compound  space group  theory  ħω_p (minimum over directions) [eV]  free-carrier plasma frequency along the direction where it is highest [eV]  root mean square Fermi velocity [10⁵ m/s]  ρλ [10⁻¹⁶ Ω m²]  ρ_0λ along the optimal transport axis [10⁻¹⁶ Ω m²]  ρλ along the worst axis [10⁻¹⁶ Ω m²]
tetragonal NbGeSb  P4/nmm, tetragonal  GGA-PBEsol  2.15  2.24  3.72  41.8  38.7  49.8
Li2IrPt  P-6m2  r²SCAN  1.02  8.49  7.24  8.9  6.0  171.1